Simulation summary

We ran HSE12s on Au2AgIn2Sn (#115) and found that its compression modulus is 69 GPa.
When wulfenite (PbMoO4) (I41/a) (temperature: 900, bands: hse06, carriers: electrons, doping: 19) is calculated with AMSET without the carriers' screening of phonons (r2SCAN's bands fitted to HSE06's, with spin-orbit coupling), the Seebeck coefficient calculated with AMSET at 900 K and an electron concentration of 10¹⁹ cm⁻³ is -548 μV/K.
When LaSc2Zn (#123) is calculated with r2SCAN meta-GGA, the resistivity × MFP, worst axis is 233 ×10⁻¹⁶ Ω m².
We ran HSE06 hybrid DFT on an arsenic atom occupying a selenium lattice site in Rb2Pd3Se4 (#70) and found that its (0/1+) defect level above the top of the valence band is 0.08 eV, its (0/1+) defect level below the bottom of the conduction band is 1.55 eV, its (1-/0) defect level above the top of the valence band is 0.73 eV and its (1-/0) defect level below the bottom of the conduction band is 0.89 eV.
When Ca4Bi2Te (#122) is calculated with r2SCAN+rVV10, the enthalpy of formation is -1.3 eV/atom.
We ran r2SCAN meta-GGA on Nb4BTe5 (C2/m) and found that its Im ε_inter at ħω = 3 eV is 15 and its Im ε_inter at ħω = 5 eV is 9.4.
When Bi2Te3 (#12) (pressure: 0.5 GPa) is calculated with rev-vdW-DF2, the mean density of states in a window of roughly ±0.2 eV centred on EF is 0.073 states/eV per atom.
When Cu2(OH)3Cl (atacamite, Pnma) is measured, the density is 3.76 g/cm³ (specific gravity). We ran r2SCAN meta-GGA on Cu2(OH)3Cl (#12) and found that its distance to the convex hull is 6 meV atom⁻¹, its cohesive energy (E_coh) is 3.65 eV/atom and its ρ is 3.76 g/cc.